Task: estimate the WC result for TlIBr$_6$ (No. 166).
Answer: cell volume V (hexagonal axes, 24 atoms) 888.4 Å³

Task: estimate the PET-OMAD-S+D3(BJ) (machine-learned potential) result for AlGa3P4 (P-43m).
Answer: unit cell volume 157.2 Å³ and number of formula units Z 1

Task: estimate the DFT-PBE result for Li$_2$AgPb (No. 216).
Answer: unit cell volume (16 atoms) 306.0 Å³

Q: What does PET-MAD-S 1.6 (machine-learned potential) give for GaSc$_2$N$_3$ (No. 38)?
A: The volume of the unit cell is 302.0 Å³, the number of atoms in the cell is 24 and the volume per atom is 12.58 Å³.